According to optB88-vdW, lanthanum zirconate (La2Zr2O7) (#227) has a unit-cell volume (Z = 8) of 1272 Å³.

At the rev-vdW-DF2 level, rock-salt titanium carbide (#225) shows a unit-cell volume of 80.40 Å³, a number of atoms in the cell of 8 and a volume per atom of 10.05 Å³.

At the CHGNet 0.3.0 (machine-learned potential) level, LaIn3 (Pm-3m) shows a unit-cell volume (Z = 1) of 110.2 Å³ and a volume per atom of 27.55 Å³.

At the PET-OMat-S (machine-learned potential) level, AlInN2 (#166) shows a unit-cell volume (hexagonal axes) of 128.3 Å³, a number of formula units Z of 3 and a volume per atom of 10.69 Å³.